DFT results

Q: What does DFT-PBEsol give for orthorhombic RhNi3Ta2 (space group No. 38)?
A: The mean separation ⟨d⟩ between nickel and its 12 closest neighbors is 2.712 Å.